Calculated properties

| crystal | symmetry | theory | remark | result |
|---|---|---|---|---|
| In₄PdSr | Cmcm | PBEsol | - | unit cell volume (Z = 4) 575.4 Å³ |
| Au3Al | R-3m | PBEsol | - | unit cell volume (hexagonal axes, Z = 3) 200.6 Å³; volume per atom 16.72 Å³ |
| Ba₂In₇Sn | P-4m2 | r2SCAN | - | conventional cell volume 306.6 Å³; number of atoms in the cell 10 |
| Mo3C2Si | P63/mmc | LDA | - | unit cell volume 139.9 Å³; number of formula units Z 2 |
| InTi4Se8 | F-43m | r2SCAN | - | volume of the conventional unit cell 1215 Å³; number of formula units Z 4 |
| InGa4AlSb6 | R3 | PET-OMat-S+D3(BJ) (machine-learned potential) | - | unit-cell volume (hexagonal axes, 36 atoms) 1075 Å³ |
| CdMg₃Te₄ | P-43m | rSCAN | - | unit cell volume 272.7 Å³; number of formula units Z 1; volume per atom 34.09 Å³ |
| CoFe2O4 | Imma | r²SCAN+U, at 300 K with vibrations | - | unit-cell volume (28 atoms) 299.0 Å³ |
| BrKO₃ | R3m | LDA | - | volume of the conventional unit cell (hexagonal axes) 227.4 Å³; number of atoms in the cell 15 |
| PtNiGeSi | Pmn21 | PBE | - | cell volume V (8 atoms) 117.8 Å³ |
| Al₂CuNi | Imm2 | r2SCAN | - | unit-cell volume 101.4 Å³; number of atoms in the cell 8 |
| bcc Ti | - | PBE | - | unit cell volume 34.32 Å³; number of atoms in the cell 2 |
| Ca₄O₆Ru | R-3c | MACE-MPA-0 (machine-learned potential) | - | volume of the unit cell (hexagonal axes, 66 atoms) 864.4 Å³; volume per atom 13.10 Å³ |
| Hf₄Sb₄Ta | I4/m | PBEsol | - | unit-cell volume (18 atoms) 416.8 Å³ |
| O₁₃Ti₈ | R-3 | MACE-MPA-0 (machine-learned potential) | - | conventional cell volume (hexagonal axes, Z = 3) 741.9 Å³ |
| S₅Ta₂ | Pmmn | PBE | - | unit cell volume 441.4 Å³; number of formula units Z 2 |
| Mo₃O₁₂Y₂ | C2/c | r2SCAN | - | volume of the unit cell (Z = 4) 909.2 Å³; volume per atom 13.37 Å³ |
| BaNiO₆SrW | F-43m | PBE | - | unit cell volume 523.7 Å³; number of atoms in the cell 40 |
| LiBa2AgAs2 | P-6m2 | PET-MAD-S 1.6 (machine-learned potential) | - | conventional cell volume (6 atoms) 165.0 Å³ |
| AsCsSn | Pnma | r²SCAN+rVV10 | - | conventional cell volume (12 atoms) 429.1 Å³ |
| SiVW | F-43m | PBE+rVV10L | - | unit-cell volume 204.5 Å³; number of formula units Z 4 |
| Yb | Fm-3m | PBE | doubtful | unit-cell volume 138.6 Å³; number of atoms in the cell 4 |
| KO₂Sc | R-3m | r2SCAN | - | unit cell volume (hexagonal axes, Z = 3) 163.8 Å³ |
| BaBiCaO₆Sb | R3 | SOGGA11-X | - | cell volume (hexagonal axes) 453.1 Å³; number of atoms in the cell 30 |